Formula & Space group & Theory & Result \\
\hline
Rb2Zn3PuF12 & R-3m, No. 166 & r2SCAN meta-GGA & energy above hull 60 meV/atom; cohesive energy 4.13 eV/atom; density 5.23 g/cm³; formation energy with spin-orbit coupling -3.037 eV/atom \\
KEuPS4 & P2_1/m, No. 11 & r2SCAN+rVV10 & energy above hull 0.0 meV/atom; cohesive energy 4.10 eV/atom; density 3.34 g/cm³ \\
Ba4TiAs4 & P-43n, No. 218 & r2SCAN+rVV10 & energy above hull 0.0 meV/atom; cohesive energy 4.26 eV/atom; density 4.89 g/cm³ \\
K2TeSe & Pnma & r2SCAN+rVV10 & energy above hull 0.0 meV/atom; cohesive energy 2.84 eV/atom; density 3.50 g/cm³; formation energy with spin-orbit coupling -1.075 eV/atom \\